Computed values

formula & space group & system & functional & result \\
\hline
chromium monotelluride & R-3m & - & r2SCAN & theoretical density 6.28 g/cm^3; energy relative to competing phases 34 meV/atom; crystal binding energy relative to isolated atoms 3.24 eV atom⁻¹; DOS at EF 0.36 per eV per atom \\
TaNbCo4 & P-3m1 & - & PET-OMat-S (machine-learned potential) & bulk modulus B 207 GPa \\
Mn₃Cm₂Sb₃O₁₄ & C2/m & - & r2SCAN+U & magnitude of the Cm spin magnetic moment with spin-orbit coupling 6.22 μ_B; net μ_spin (SOC) 7.67 μB per formula unit \\
CaPd₂Bi & Fm-3m & - & r2SCAN & volume-normalized absorption cross section of a small nanosphere in water (400–700 nm) 19 μm²/μm³; volume-normalized absorption cross section of a small nanosphere in water (700–1350 nm) 9.9 μm²/μm³ \\
Tl3VSe4 & I-43m & electrons & r2SCAN + SOC & S (300 K, doping 1e+18 cm⁻³) -720 μV/K; S (300 K, doping 1e+19 cm⁻³) -522 μV/K; S (300 K, doping 1e+20 cm⁻³) -326 μV/K; S (300 K, doping 1e+21 cm⁻³) -145 μV/K \\
BaLaCuTe3 & Pnma & - & r2SCAN and r2SCAN+rVV10 & high-frequency dielectric constant 7.75; ε_ionic 6.73; index of refraction 2.78; linear birefringence 0.174; sub-bandgap reflectance 0.222; high-frequency polarizability α∞ 32.9 Å³ per formula unit \\
AcMn₂H₆ & P6/mmm & - & r2SCAN & magnitude of the Mn spin magnetic moment with spin-orbit coupling 2.71 μ_B \\
LuCuS₂ & P3m1 & - & HSE06 & high-frequency dielectric constant 6.70; index of refraction 2.59; linear birefringence 0.052; sub-bandgap reflectance 0.196; high-frequency polarizability α∞ 12.1 Å³ per formula unit \\